Calculated properties

## Cu5AgAu6 (space group Immm)
DFT-r2SCAN results
density of states at the Fermi energy: 0.29 per eV per atom

## CsTiMoO4(AsO4) (space group P3)
DFT-r2SCAN results
total magnetic moment per atom: 0.00 μB per atom

## RhIrZnSi (space group F-43m)
DFT-HSE06 results
computed energy gap: 0.00 eV

## Ag2InGaS4 (space group I-4)
DFT-r2SCAN results
centre of the most intense infrared absorption band: 290 1/cm
absolute infrared intensity of the most intense band: 806 km/mol
total infrared intensity: 2158 km/mol
ωLO,max: 368 1/cm

## Bi7Ir3O18 (space group Cm)
DFT-r2SCAN results
bulk elastic modulus: 93 GPa

## In5As3Se3 (space group Pmm2)
r²SCAN+rVV10 results
stiffness coefficient c11: 81.7 GPa
stiffness coefficient c12: 13.9 GPa
stiffness coefficient c13: 28.2 GPa
stiffness coefficient c22: 78.7 GPa
stiffness coefficient c23: 28.6 GPa
stiffness coefficient c33: 51.5 GPa

## PaCoGeH (space group P-6m2)
DFT-r2SCAN results
color coordinate L*: 78
CIELAB a*: 2
b* value: 4
colour coordinate C* (CIELAB): 4

## Sc4Au3Cd (space group R-3m), 3 GPa
vdW-DF3-opt2 results
density of states N(E) averaged over approximately EF ± 0.2 eV: 0.860 states/eV per atom